PBEsol gives AsFV (space group Cmmm, orthorhombic) a cell volume V (12 atoms) of 176.8 Å³.

LDA predicts that H₂O₆P₂Zr (space group P3̄m1, trigonal) has a cell volume of 132.8 Å³ and a number of atoms in the cell of 11.

r2SCAN+rVV10 gives C₁₆H₂₈Cl₂Pt (space group P1̄, triclinic) a volume of the conventional unit cell of 387.8 Å³ and a number of atoms in the cell of 47.

r2SCAN predicts that the W-Ni-Zn compound WNi₃Zn₂ (space group P4/mmm, tetragonal) has a unit-cell volume of 72.41 Å³ and a number of formula units Z of 1.

rev-vdW-DF2 gives O (space group P3₂21, trigonal) a unit cell volume (9 atoms) of 107.8 Å³.

PBEsol predicts that the Nb-Ru compound NbRu₈ (space group I4/mmm, tetragonal) has a conventional cell volume (Z = 2) of 248.6 Å³.

r2SCAN gives Cs2BeSnTe4 (space group C2/c) a volume of the unit cell of 2572 Å³, a number of atoms in the cell of 64 and a volume per atom of 40.18 Å³.

Tersoff (force field) predicts that Ge (space group Pbam) has a cell volume of 382.2 Å³, a number of atoms in the cell of 16 and a volume per atom of 23.89 Å³.

r2SCAN gives the Ta-Nb-In compound Ta₂Nb₃In (space group P4/mmm, tetragonal) a unit cell volume of 111.3 Å³ and a number of formula units Z of 1.

HSE06 predicts that MgZn₄O₅ (magnesium zinc oxide) (space group C2/m, monoclinic) has a unit cell volume of 193.4 Å³, a number of atoms in the cell of 20 and a volume per atom of 9.668 Å³.

r2SCAN+U gives SrLaMo₂O₈ (strontium lanthanum molybdenum oxide) (space group I4̄, tetragonal) a unit-cell volume of 345.4 Å³ and a number of formula units Z of 2.

r2SCAN+D3(BJ) gives C4H6O2Se2 (space group P-1) a unit cell volume of 318.6 Å³ and a number of formula units Z of 2.

RPBE predicts that K₂TaNbO₆ (potassium tantalum niobium oxide) (space group P4/mmm, tetragonal) has a unit cell volume of 132.8 Å³ and a number of atoms in the cell of 10.

rigid-ion Morse (force field) predicts that MgZnSn₂O₆ (magnesium zinc tin oxide) (space group Pmc2₁, orthorhombic) has a unit cell volume of 220.4 Å³ and a number of formula units Z of 2.

r2SCAN gives the Mo-Ni compound Mo₅Ni (space group C2/m, monoclinic) a conventional cell volume (Z = 2) of 179.9 Å³.

BEEF-vdW predicts that ScMgAl2 (space group P4/mmm) has a cell volume V of 75.04 Å³ and a number of formula units Z of 1.

PBEsol gives WTi2Si2C5 (space group R3m) a cell volume V (hexagonal axes) of 354.2 Å³ and a number of atoms in the cell of 30.

r2SCAN+D3(BJ) predicts that Ge₂S₃Se (space group Pm, monoclinic) has a unit cell volume of 122.7 Å³, a number of atoms in the cell of 6 and a volume per atom of 20.45 Å³.

RPBE gives the Hf-Ti-Au-Al compound Hf₃Ti₃AuAl₂ (space group Amm2, orthorhombic) a unit-cell volume of 350.2 Å³ and a number of formula units Z of 2.

PBEsol gives VCo2Sn (space group Fm-3m) a unit-cell volume of 208.8 Å³, a number of formula units Z of 4 and a volume per atom of 13.05 Å³.

MACE-MPA-0 (machine-learned potential) predicts that PbPd₃Te₄ (lead palladium telluride) (space group Pmmm, orthorhombic) (remark: doubtful: it relaxed to a cell whose proportions differ from the given one's by over 8%) has a cell volume of 242.1 Å³ and a number of atoms in the cell of 8.

PET-OMat-S (machine-learned potential) gives C₈MoSi₃V₄ (space group P3m1, trigonal) a volume of the unit cell (Z = 1) of 181.3 Å³ and a volume per atom of 11.33 Å³.

MACE-MPA-0 (machine-learned potential) predicts that hcp Fe (space group P6₃/mmc, hexagonal) has a unit-cell volume of 20.12 Å³ and a number of atoms in the cell of 2.

r2SCAN+U predicts that Ca₂FeOsO₆ (calcium iron osmium oxide) (space group Cmc2₁, orthorhombic) has a cell volume V (80 atoms) of 913.6 Å³.

r2SCANh gives As₄BaCaCs₂K₃Li₃Ni₂S₄ (space group P1̄, triclinic) a conventional cell volume of 1046 Å³, a number of formula units Z of 2 and a volume per atom of 26.16 Å³.

PBEsol gives LuYTl6 (space group P4/mmm) a unit cell volume of 200.6 Å³, a number of atoms in the cell of 8 and a volume per atom of 25.07 Å³.

PBEsol gives α-O₅V₂ (space group Pmmn, orthorhombic) a volume of the conventional unit cell (Z = 2) of 174.9 Å³ and a volume per atom of 12.49 Å³.

MACE-MPA-0 (machine-learned potential) predicts that AlInSiGeO7 (space group P1) has a unit-cell volume (Z = 1) of 126.4 Å³ and a volume per atom of 11.49 Å³.

r2SCAN gives Mn4Si7 (space group P-4c2) a conventional cell volume of 513.0 Å³ and a number of atoms in the cell of 44.

r2SCAN+rVV10 gives BeIn2At4 (space group P21) a conventional cell volume of 542.8 Å³ and a number of formula units Z of 2.

PBE+U predicts that YSe2VO8 (space group Aem2) has a unit cell volume of 650.4 Å³, a number of atoms in the cell of 48 and a volume per atom of 13.55 Å³.

PBE0 predicts that Y₂Zr₅O₁₃ (yttrium zirconium oxide) (space group P1, triclinic) has a cell volume V (20 atoms) of 239.0 Å³ and a volume per atom of 11.95 Å³.